Calculated properties

[r2SCAN] strontium platinum bismuth antimonide (Sr2Pt4BiSb3) (P-4m2): imaginary part of the interband dielectric function at 3 eV = 9.0, imaginary part of the interband dielectric function at 5 eV = 7.9
[r2SCAN] Co2RhSe6 (C2/m): imaginary part of the interband dielectric function at 0.5 eV = 21, imaginary part of the interband dielectric function at 0.75 eV = 16, imaginary part of the interband dielectric function at 1 eV = 22, imaginary part of the interband dielectric function at 1.25 eV = 15, imaginary part of the interband dielectric function at 1.5 eV = 17, imaginary part of the interband dielectric function at 2 eV = 25
[r2SCAN] Pd4Zn3In2 intermetallic (C2/m): imaginary part of the interband dielectric function at 3 eV = 9.0, imaginary part of the interband dielectric function at 5 eV = 7.2
[r2SCAN] Mg3AuGa intermetallic (C2/m): imaginary part of the interband dielectric function at 3 eV = 8.8, imaginary part of the interband dielectric function at 5 eV = 2.9
[r2SCAN] HfPdAuIn (F-43m): imaginary part of the interband dielectric function at 3 eV = 10, imaginary part of the interband dielectric function at 5 eV = 11
[r2SCAN] LaRh3Sn2 intermetallic (Imma): imaginary part of the interband dielectric function at 0.5 eV = 74, imaginary part of the interband dielectric function at 0.75 eV = 53, imaginary part of the interband dielectric function at 1 eV = 38, imaginary part of the interband dielectric function at 1.25 eV = 32, imaginary part of the interband dielectric function at 1.5 eV = 25, imaginary part of the interband dielectric function at 2 eV = 17
[r²SCAN+rVV10] Sr3Ag2Sb3 (Cmcm): imaginary part of the interband dielectric function at 3 eV = 15, imaginary part of the interband dielectric function at 5 eV = 6.2
[r2SCAN] PtCuAgAu (P4mm): imaginary part of the interband dielectric function at 3 eV = 8.9, imaginary part of the interband dielectric function at 5 eV = 4.8
[r2SCAN] Nb3Ru4Al intermetallic (P4/mmm): imaginary part of the interband dielectric function at 3 eV = 27, imaginary part of the interband dielectric function at 5 eV = 16
[r2SCAN] lanthanum cobalt silicide (La5CoSi2) (Pbam): imaginary part of the interband dielectric function at 0.5 eV = 56, imaginary part of the interband dielectric function at 0.75 eV = 36, imaginary part of the interband dielectric function at 1 eV = 31, imaginary part of the interband dielectric function at 1.25 eV = 29, imaginary part of the interband dielectric function at 1.5 eV = 24, imaginary part of the interband dielectric function at 2 eV = 20
[r²SCAN+rVV10] tantalum tungsten telluride (Ta2WTe6) (C2/m): imaginary part of the interband dielectric function at 0.5 eV = 34, imaginary part of the interband dielectric function at 0.75 eV = 16, imaginary part of the interband dielectric function at 1 eV = 9.7, imaginary part of the interband dielectric function at 1.25 eV = 6.9, imaginary part of the interband dielectric function at 1.5 eV = 5.4, imaginary part of the interband dielectric function at 2 eV = 9.9
[r2SCAN] Ca4In3Ga intermetallic (P4/mmm): imaginary part of the interband dielectric function at 3 eV = 8.4, imaginary part of the interband dielectric function at 5 eV = 5.1
[r2SCAN] Y10Ge3As3 (P-62m): imaginary part of the interband dielectric function at 3 eV = 13, imaginary part of the interband dielectric function at 5 eV = 11
[r2SCAN] Ca2PtSn (P21/m): imaginary part of the interband dielectric function at 0.5 eV = 29, imaginary part of the interband dielectric function at 0.75 eV = 21, imaginary part of the interband dielectric function at 1 eV = 23, imaginary part of the interband dielectric function at 1.25 eV = 29, imaginary part of the interband dielectric function at 1.5 eV = 21, imaginary part of the interband dielectric function at 2 eV = 9.1
[r2SCAN] La4Pd2Cu5 (P2/m): imaginary part of the interband dielectric function at 0.5 eV = 75, imaginary part of the interband dielectric function at 0.75 eV = 47, imaginary part of the interband dielectric function at 1 eV = 35, imaginary part of the interband dielectric function at 1.25 eV = 28, imaginary part of the interband dielectric function at 1.5 eV = 21, imaginary part of the interband dielectric function at 2 eV = 13
[r2SCAN] thulium silver germanide (TmAgGe) (P-62m): imaginary part of the interband dielectric function at 3 eV = 21, imaginary part of the interband dielectric function at 5 eV = 7.4